Calculated properties

When Sr2AgSn6 [Amm2] is calculated with DFT-r2SCAN, the product of resistivity and electron mean free path along the least favourable axis is 138 ×10⁻¹⁶ Ω m².
When PrPdIn2 [#107] is calculated with DFT-r2SCAN, the product of resistivity and electron mean free path along the least favourable axis is 66.4 ×10⁻¹⁶ Ω m².
We ran r²SCAN+rVV10 on La2ZnSb [#38] and found that its product of resistivity and electron mean free path along the least favourable axis is 63.4 ×10⁻¹⁶ Ω m².
When Li4AmAs2 [#166] is calculated with DFT-r2SCAN, the product of resistivity and electron mean free path along the least favourable axis is 117 ×10⁻¹⁶ Ω m² and the transport spin polarisation is 100 %.
When Y3TeSe2 [#164] is calculated with r²SCAN+rVV10, the product of resistivity and electron mean free path along the least favourable axis is 17.3 ×10⁻¹⁶ Ω m².
We ran DFT-r2SCAN on Ti4GeSe8 [R-3m] and found that its product of resistivity and electron mean free path along the least favourable axis is 217 ×10⁻¹⁶ Ω m² and its transport spin polarisation is 71 %.
When CaRuAl4 [Pmma] is calculated with DFT-r2SCAN, the product of resistivity and electron mean free path along the least favourable axis is 42.2 ×10⁻¹⁶ Ω m².
When La2YScP4 [#10] is calculated with DFT-r2SCAN, the product of resistivity and electron mean free path along the least favourable axis is 208 ×10⁻¹⁶ Ω m².
We ran r²SCAN+U on CrP2O7 [#5] and found that its product of resistivity and electron mean free path along the least favourable axis is 295 ×10⁻¹⁶ Ω m² and its transport spin polarisation is 100 %.
We ran DFT-r2SCAN on Sc2Nb4Al3C3 [C2/c] and found that its product of resistivity and electron mean free path along the least favourable axis is 30.0 ×10⁻¹⁶ Ω m².
We ran DFT-r2SCAN on Cr2Mn4Zn3C3 [C2/c] and found that its product of resistivity and electron mean free path along the least favourable axis is 127 ×10⁻¹⁶ Ω m².
We ran DFT-r2SCAN on Mg3AuZn2 [#123] and found that its product of resistivity and electron mean free path along the least favourable axis is 11.2 ×10⁻¹⁶ Ω m².
When TiTa5Fe6 [Immm] is calculated with DFT-r2SCAN, the product of resistivity and electron mean free path along the least favourable axis is 11.6 ×10⁻¹⁶ Ω m² and the transport spin polarisation is 49 %.
When Cr2CoRh [#139] is calculated with DFT-r2SCAN, the product of resistivity and electron mean free path along the least favourable axis is 11.3 ×10⁻¹⁶ Ω m².
We ran DFT-r2SCAN on PdAu4Zn5 [#123] and found that its product of resistivity and electron mean free path along the least favourable axis is 10.8 ×10⁻¹⁶ Ω m².
When TiV [P4/nmm] is calculated with DFT-r2SCAN, the product of resistivity and electron mean free path along the least favourable axis is 10.6 ×10⁻¹⁶ Ω m².
When Sc3RuPt2 [#123] is calculated with DFT-r2SCAN, the product of resistivity and electron mean free path along the least favourable axis is 24.4 ×10⁻¹⁶ Ω m².
We ran DFT-r2SCAN on Zr2CuGe2 [#12] and found that its product of resistivity and electron mean free path along the least favourable axis is 24.1 ×10⁻¹⁶ Ω m².
We ran DFT-r2SCAN on Sc3PtSi3 [#62] and found that its product of resistivity and electron mean free path along the least favourable axis is 38.9 ×10⁻¹⁶ Ω m².
We ran DFT-r2SCAN on La2NiIr [Amm2] and found that its product of resistivity and electron mean free path along the least favourable axis is 19.8 ×10⁻¹⁶ Ω m².
We ran DFT-r2SCAN on Sc4AsSeS2 [P2/m] and found that its product of resistivity and electron mean free path along the least favourable axis is 19.2 ×10⁻¹⁶ Ω m².
We ran DFT-r2SCAN on CaPd3Cu2 [#191] and found that its product of resistivity and electron mean free path along the least favourable axis is 15.9 ×10⁻¹⁶ Ω m².
When PdSeS [#156] is calculated with r²SCAN+rVV10, the product of resistivity and electron mean free path along the least favourable axis is 21.0 ×10⁻¹⁶ Ω m².
When Ba3Ag2In3 [#63] is calculated with DFT-r2SCAN, the product of resistivity and electron mean free path along the least favourable axis is 34.6 ×10⁻¹⁶ Ω m².
When V2RhGa [#139] is calculated with DFT-r2SCAN, the product of resistivity and electron mean free path along the least favourable axis is 85.3 ×10⁻¹⁶ Ω m².
We ran DFT-r2SCAN on La2MgRh3Sb4 [#115] and found that its product of resistivity and electron mean free path along the least favourable axis is 40.9 ×10⁻¹⁶ Ω m².
When Sr2Pd4Ge3Si [#115] is calculated with DFT-r2SCAN, the product of resistivity and electron mean free path along the least favourable axis is 36.7 ×10⁻¹⁶ Ω m².
When Y2IrPd3Ge4 [#115] is calculated with DFT-r2SCAN, the product of resistivity and electron mean free path along the least favourable axis is 16.9 ×10⁻¹⁶ Ω m².
When Sr2LaPd4Ge4 [#71] is calculated with DFT-r2SCAN, the product of resistivity and electron mean free path along the least favourable axis is 52.9 ×10⁻¹⁶ Ω m².
When Cu3AsSeS3 [Cm] is calculated with DFT-r2SCAN, the product of resistivity and electron mean free path along the least favourable axis is 219 ×10⁻¹⁶ Ω m².
When BaRh2In2 [I4/mmm] is calculated with DFT-r2SCAN, the product of resistivity and electron mean free path along the least favourable axis is 52.6 ×10⁻¹⁶ Ω m².
We ran DFT-r2SCAN on Mg8Ru [I4/mmm] and found that its product of resistivity and electron mean free path along the least favourable axis is 22.8 ×10⁻¹⁶ Ω m².